crystal & symmetry & method & refractive index n at 589 nm with electron-hole interaction \\
\hline
CaSn$_2$O$_5$ & C2/c & HSE06+BSE & 2.013 \\